Calculated properties

Formula & Space group & Case & Theory & Remark & Result & observed \\
\hline
tetragonal barium trisulfide & P$\bar{4}$2$_{1}$m, #113 & at 600 kelvin & r²SCAN+rVV10 & - & median mean free path of heat-carrying phonons 16 nm; median v$_{g}$ (heat carriers) 2.5 km s⁻¹; median lifetime of heat-carrying phonons 5.2 ps & - \\
tetragonal niobium-germanium & P4$_{2}$/n, #86 & - & r²SCAN & - & shear modulus of elasticity 69.4 GPa; Young's modulus of elasticity 185 GPa; lateral contraction ratio ν 0.33; ρ 8.34 g/cm³; bulk modulus of elasticity 185 GPa; universal anisotropy factor A$_{U}$ 0.33 & Nb3Ge (β-W type, Pm-3n): density 8.47 g/cm³ (X-ray density) \\
NaAgSe & Cmme & - & TM & doubtful: it relaxed to a cell whose proportions differ from the given one's by over 8% & harmonic mean of the directional hole effective masses 1.104 mₑ & - \\
hexagonal barium niobium oxide (BaNbO$_{3}$) & P6$_{3}$/mmc, #194 & - & r²SCAN & - & B$_{0}$ 132 GPa & - \\
M-type LuTaO4 & C2/c & interstitial Ta & r²SCAN with HSE06 band edges & - & full width at half maximum of the emission band at 300 K for hole capture at charge +3 0.61 eV & - \\
monoclinic diindium pentatelluride & C2/m, #12 & - & HSE & - & theoretical band gap 1.10 eV & - \\
tetragonal strontium yttrium tin oxide (Sr$_{2}$Y$_{2}$Sn$_{2}$O) & I4/mmm, #139 & - & r²SCAN & - & CIE 1976 lightness 70; color coordinate a* -7; b* (CIELAB color) -1; metric chroma C*$_{ab}$ 7 & - \\
tetragonal intermetallic BaScIn$_{2}$ & P4/mmm, #123 & - & HSE & - & lowest q = 0 optical phonon frequency ν$_{opt}$ (minus sign if imaginary) 74.33 1/cm & - \\